At the DFT (LDA) level, In2CS (I-42d) shows a volume of the conventional unit cell (Z = 4) of 322.6 Å³.
According to r2SCAN+rVV10, Ba3NTe (Pm-3m) has a unit cell volume of 161.4 Å³, a number of formula units Z of 1 and a volume per atom of 32.28 Å³.
At the MACE-MPA-0+D3(BJ) (machine-learned potential) level, LuInS3 (Cmc2_1) shows a unit cell volume (20 atoms) of 491.7 Å³.
According to DFT-r2SCAN, Y4AgSe3 (Cmmm) has a cell volume V of 393.3 Å³ and a number of atoms in the cell of 16.
According to HSE06+D3, KCdGaSb2 (Pnma) has a unit-cell volume of 585.4 Å³ and a number of formula units Z of 4.
At the rigid-ion Morse (force field) level, SrMgO2 (P4/mmm) shows a cell volume of 55.93 Å³ and a number of atoms in the cell of 4.
According to r2SCAN+rVV10, LaCo2Ga5 (Immm) has a volume of the unit cell (Z = 2) of 265.4 Å³ and a volume per atom of 16.58 Å³.
According to DFT-PBEsol, BaEuTi2O6 (P4/mmm) has a cell volume (10 atoms) of 121.5 Å³.